* Heusler MnNi2Al: DFT-LDA total magnetization per formula unit 3.96 μ_B